Simulation summary

Q: What does PBEsol give for AgBi<sub>3</sub>S<sub>6</sub> (P-1, no. 2)?
A: The volume is 23.9 Å3/atom.

Task: estimate the r²SCAN+rVV10 result for titanium aluminide (110)/cubic zinc sulfide (110) (remark: this method failed a lab check: work of separation).
Answer: ideal work of separation (W<sub>sep</sub>) 1.39 J/m2